First-principles data

[r²SCAN+rVV10] KCaAcCl₆ (space group P3̄1c): quadrupole coupling size (Ca) = 0.421 MHz, highest NQR line (Ca) = 0.090 MHz, field gradient Vzz (Ac) = 14.7 ×10²¹ V/m², field gradient's asymmetry (Ac) = 0.00, field gradient Vzz (Cl) = -2.83 ×10²¹ V/m², field gradient's asymmetry (Cl) = 0.19
[HSE06] La₃Rh₂In₃ (space group P6̄2m): bulk modulus = 70 GPa
[r2SCAN] Mn₂CoPo₃ (space group Cmc2₁): volume = 28 Å³/atom
[r2SCAN] SrPtZnGe₂ (space group I4̄m2): states at the Fermi level = 0.33 per eV per atom
[r2SCAN] ScZrCd₆ (space group P6̄m2): electrons per atom (filled shells, Sc 3d) = 2.3, band centre from the Fermi level (filled shells, Sc 3d) = -1.42 eV, electrons per atom (filled shells, Zr 4d) = 3.9, band centre from the Fermi level (filled shells, Zr 4d) = -1.52 eV, electrons per atom (filled shells, Cd 4d) = 10, band centre from the Fermi level (filled shells, Cd 4d) = -9.20 eV
[r2SCAN] TiPd₂Au (space group Pmmn): electrons per atom (filled shells, Ti 3d) = 2.7, band centre from the Fermi level (filled shells, Ti 3d) = -2.26 eV, electrons per atom (filled shells, Pd 4d) = 9.3, band centre from the Fermi level (filled shells, Pd 4d) = -3.18 eV, electrons per atom (filled shells, Au 5d) = 9.6, band centre from the Fermi level (filled shells, Au 5d) = -5.12 eV
[r2SCAN] Co₄AuSe₈ (space group F4̄3m): volume = 20 Å³/atom
[r²SCAN+rVV10] Cs₃Cu₂SnBr₉ (space group P3̄m1): states at the Fermi level = 0.27 per eV per atom